Computed values

crystal & symmetry & case & theory & result \\
\hline
RbLiTcCl6 & No. 163 & - & r²SCAN+rVV10 & Θ_CW -15 K \\
Sc3CuO & P4/mbm & (110) surface, ending in Sc over Sc2O2 and, on the other side, ending in Sc2Cu2 over Sc & r2SCAN & average surface formation energy 1.35 J m-2; mean direction-averaged surface stress (tensile positive) 1.4 N/m \\
Zr2CuGa3 & No. 69 & - & r2SCAN & intensity reflection coefficient at 450 nm 44 %; intensity reflection coefficient at 550 nm 48 %; intensity reflection coefficient at 633 nm 50 %; intensity reflection coefficient at 650 nm 50 % \\
MgCu2Ga3 & No. 123 & - & r2SCAN & net magnetization 0.0 Bohr magnetons per atom \\